Calculated properties

Crystal; Space group; System; Theory; Remark; Result
LaAcO2Se; I4mm; -; r2SCAN shifted to the HSE06 gap; -; "n(E ⊥ c) at 589 nm 2.41; refractive index nc at 589 nm 2.30"
CH₃CoNa₃O₇P₂; P2₁/m, no. 11; -; r2SCAN+rVV10 and HSE06; -; "ε_inf 2.46; lattice contribution to the permittivity ε_latt 2.85; real part of the refractive index 1.57; birefringence δ 0.023; reflectivity below the band gap 0.049; electronic polarizability αe 15.0 Å³ per formula unit"
Na5Ti2S6; C2/c; -; r²SCAN; -; magnetization 0.037 T
Cd₃Zn₅Se₄Te₄; R3m, no. 160; -1.5% strain applied along the [0001] axis; r²SCAN; -; mean transverse strain ε_trans 0.430 %
thallium bismuth oxide Tl₃BiO₃; P2₁3, no. 198; -; r²SCAN; -; atomic volume 24.4 Å³ per atom
chromium titanium niobium oxide CrTiNbO₆; P4₂nm, no. 102; -; Meep, on r2SCAN+U with the gap of HSE06; -; "wire grid polarizer contrast ratio at 365 nm 0.8 dB; transmittance of the wire-grid polariser at a wavelength of 365 nm 96 %"
Hg0.886Zn0.114Se; F-43m; random alloy; r2SCAN+rVV10; -; "alloy mixing energy E_mix 4.8 meV per atom; interaction parameter Ω 0.094 eV per shared site; density ρ 7.80 g/cm³; (V − V_Vegard)/V_Vegard -0.3 %"
MgTiSiO₅; Cc, no. 9; -; r²SCAN; signs depend on the cell's orientation; "ionic part of the EO coefficient r33 -79.9 pm/V; ionic part of the EO coefficient r53 37.5 pm/V; ionic part of the EO coefficient r31 32.3 pm/V; ionic part of the EO coefficient r13 -27.1 pm/V; ionic part of the EO coefficient r51 -17.0 pm/V; ionic part of the EO coefficient r11 11.5 pm/V"
LaPS₄; P2₁/m, no. 11; -; r2SCAN+rVV10; -; "slope of Eg versus pressure -199 meV/GPa; calculated band gap volume deformation potential 3.66 eV; calculated dE_g^dir/d ln V 3.03 eV; bulk modulus B 18.4 GPa"
CmAsS; P2₁/m, no. 11; -; r²SCAN; -; total magnetic moment 0.00 μB per formula unit
GaAlS3; Pnma; (010) surface, 3.6 Å film; LDA; doubtful: it includes the strain energy of another functional's geometry; surface energy per unit area 0.47 J m⁻²
titanium iridium silicide Ti₂IrSi₂; Immm, no. 71; -; GGA-PBEsol; -; atomic volume 14.5 Å³ per atom
Sr₆P₂ON; C2/m, no. 12; -; r2SCAN+rVV10; -; "Drude plasma energy ħΩ_p 2.62 eV; Fermi velocity vF (rms) 5.00 ×10⁵ m/s; ρλ 36.0 ×10⁻¹⁶ Ω m²; ħω_p,min 2.50 eV; maximum plasma energy ħω_p 2.73 eV; figure of merit ρλ along the optimal transport axis 34.0 ×10⁻¹⁶ Ω m²"
Ti₄Co₅Al intermetallic; P4/mmm, no. 123; -; r²SCAN; -; "avg. Bader vol. (Ti) 9.7 Å^3; avg. Bader vol. (Co) 16.8 Å^3; avg. Bader vol. (Al) 7.1 Å^3"
bismuth copper titanium oxide Bi₂CuTiO₆; P2₁/c, no. 14; -; r2SCAN+U; -; mean Cu spin moment together with the spin it induces in its surroundings 1 μ_B
Ti2Cr; I4/mmm; (101) surface, 5.8 Å film; HSE06; doubtful: it includes the strain energy of another functional's geometry; surface energy per unit area 2.55 J m⁻²
Zr₃MoCo₈ intermetallic; R3m, no. 160; -; r²SCAN; -; "d(log moment)/d(log volume) 1.75; bulk modulus B 170 GPa"
tantalum aluminum silicide TaAlSi; Pmn2₁, no. 31; superlattice period 2 + 2; LAK; -; electronic DOS in a window of about ±0.4 eV centered on the Fermi energy 0.289 states/eV per atom
Cu3Ni3Sn2; Fmmm; +3% biaxial strain in the (100) plane; WC; -; electronic DOS in a window of about ±0.2 eV centered on the Fermi energy 0.575 states/eV per atom
cobalt silicide Co₉Si; R3̄m, no. 166; (0001) facet; r²SCAN; -; workfunction 4.74 eV
Au₄In₂AlSn₃ intermetallic; P3m1, no. 156; -; r²SCAN; -; "Drude plasma energy ħΩ_p 5.42 eV; Fermi velocity vF (rms) 8.94 ×10⁵ m/s; ρλ 16.1 ×10⁻¹⁶ Ω m²; ħω_p,min 4.05 eV; maximum plasma energy ħω_p 5.99 eV; figure of merit ρλ along the optimal transport axis 13.2 ×10⁻¹⁶ Ω m²"
ThTe2I2; P-1; -; HSE06; -; calculated band gap 2.02 eV
cesium thallium calcium bromide Cs₄TlCa₃Br₁₂; Im3̄m, no. 229; -; r2SCAN+rVV10 shifted to the HSE06 gap; -; "n(0) 2.03; ε_inf 4.11; refractive index at 589 nm 1.94; direct absorption onset at α = 1 μm⁻¹ 0.82 eV; calculated offset of the absorption onset above the band gap 0.19 eV; direct absorption onset at α = 10 μm⁻¹ 0.82 eV"
Ta₂NiIrPt₂Zn₂; C222, no. 21; -; r²SCAN; -; atomic volume 14.6 Å³ per atom